Calculated properties

C13H11N3O [P-1] by r2SCAN+rVV10 → second-order elastic constant C44 9.1 GPa, second-order elastic constant C55 6.9 GPa, second-order elastic constant C66 8.6 GPa, second-order elastic constant C14 -2.0 GPa, second-order elastic constant C15 0.6 GPa, second-order elastic constant C16 -7.2 GPa
AlB₂N₃ [P3m1] by r2SCAN0 → calculated band gap 5.5 eV
Mg₃Rb₄H₁₀ [Cmce] by r2SCAN → rms vibrational amplitude of rubidium along a single axis at T = 298 K 0.145 angstrom, rms vibrational amplitude of magnesium along a single axis at T = 298 K 0.114 angstrom, rms vibrational amplitude of hydrogen along a single axis at T = 298 K 0.183 angstrom
molybdenum triboride (MoB₃) [R-3m] by r2SCAN+rVV10 (remark: doubtful: it includes the strain energy of another functional's geometry) → formation energy per atom -0.3 eV/atom
C₁₈H₁₆Cl₄N₂O₂ [P-1] by r2SCAN with spin–orbit coupling → r2SCAN gap with SOC 1.86 eV
ordered Zr₀.₅Ti₀.₅GeSb [P4mm] by r2SCAN → ε″ (interband, 0.5 eV) 20, ε″ (interband, 0.75 eV) 16, ε″ (interband, 1 eV) 16, ε″ (interband, 1.25 eV) 16, ε″ (interband, 1.5 eV) 15, ε″ (interband, 2 eV) 23
In₅CuNiLa [Imm2] by r2SCAN → bulk modulus K 76 GPa
AuPd₁₅Hf₄ [P4/mmm] by r2SCAN → spectral reflectance R(λ) at 450 nm 62 %, spectral reflectance R(λ) at 550 nm 60 %, spectral reflectance R(λ) at 633 nm 54 %, spectral reflectance R(λ) at 650 nm 53 %
MnOF [R-3m] by HSE06 → calculated smallest valence-to-conduction band separation at the same k-point 2.32 eV
YMg2Co9 [R-3m] by r2SCAN → Y-4d N(EF) per eV per Y atom 0.43, Co-3d N(EF) per eV per Co atom 0.67
Sn₄CuPt₃Ba₂ [P-4m2] by r2SCAN → D(EF) 0.47 per eV per atom
Ti₂SiAsTe₂ [P-4m2] by LDA → formation energy per atom -0.7 eV/atom
Rb2Pb2Si2O7 [P-3m1] by r2SCAN → me* (∥ ab) 0.45 mₑ, electron effective mass along the c axis 1.4 mₑ
Ti₂Ca₂BaH₁₄ [I4/mmm], T = 300 K by r2SCAN → phonon frequency at which cumulative κ_lat reaches 50% of the total 64 1/cm, phonon frequency at which cumulative κ_lat reaches 90% of the total 177 1/cm
Mn3PdAs [P-4m2] by PBEsol+DMFT → largest long-lived d-shell local moment in the paramagnetic state 3.588 Bohr magnetons, largest unscreened (instantaneous) d-shell local moment 3.736 Bohr magnetons
Ba3W2O9 [R-3c], C on O's site, site 36f at -0.0 0.16 0.09, in the growth that favours it most by r2SCAN with HSE06 band edges (remark: further charges may be stable) → formation energy at the VBM for charge state 0 4.78 eV, formation energy at the VBM for charge state -1 7.71 eV, formation energy at the VBM for charge state -2 10.74 eV